formula  space group  system  method  remark  result
ZrSn2S5Se  P3m1  -  r²SCAN+D3(BJ)  -  electron effective mass m* 0.64 m_0
BaPd2P2  P4/mmm  -  DFT (r2SCAN)  -  Ba RMS displacement per axis at 298 K 0.103 Å; Pd RMS displacement per axis at 298 K 0.108 Å; P RMS displacement per axis at 298 K 0.093 Å
HfMo3Se2Te6  P3m1, #156  -  hybrid DFT (HSE06)  -  calculated E_gap 0.00 eV
ZnInGeAs3  Cm, #8  -  optPBE-vdW  -  near-Fermi-level density of states (DOS, window half-width ≈ 0.4 eV) 0.070 states/eV per atom
ordered InBr0.8I0.2  C2/m, #12  +1.2% shear strain between [001] and [010]  DFT-PBEsol  doubtful  directionally averaged hole effective mass (harmonic mean) 0.211 m_0
Y2ZnS4  Pnma, #62  interstitial S, in the growth that favours it most  r²SCAN with HSE06 band edges  further charges may be stable  midgap formation energy 0.85 eV
Rb2CeAg2Te4  C2/m, #12  -  r²SCAN+rVV10 shifted to the HSE06 gap  -  calculated energy difference ΔE (absorption onset minus band gap) 0.34 eV; E_onset (direct absorption, α = 10/μm) 1.60 eV; α at 589 nm (direct transitions only) 27 per μm; ideal solar cell efficiency for a 0.5 μm thick absorber with direct absorption only 16.1 %
HgInTeI  P3m1  -  r²SCAN+rVV10  -  occupation n_5d per Hg atom 10; occupied Hg 5d band center relative to the valence band maximum -6.70 eV; occupation n_5s per In atom 1.3; occupied In 5s band center relative to the valence band maximum -5.56 eV; occupation n_5p per In atom 1.9; occupation n_5s per Te atom 1.7